CuAl3 (I4/mmm); PBEsol; entropy at 298.15 K: 124.08 J/(mol K)
O3-NaCoO2; PBEsol; entropy at 298.15 K: 60.16 J/(mol K)